Simulation summary

- CsLiAg₂Cl₄ [I4̄2m, tetragonal]: r²SCAN+rVV10 E_above_hull 53 meV/atom, atomization energy per atom 3.15 eV/atom, density 3.98 g/cm³
- CaLa₄S₅ [I4/m, tetragonal]: r²SCAN+rVV10 mean Bader effective charge Q_B of Ca 1.46 e, mean Bader effective charge Q_B of La 1.59 e, mean Bader effective charge Q_B of S -1.56 e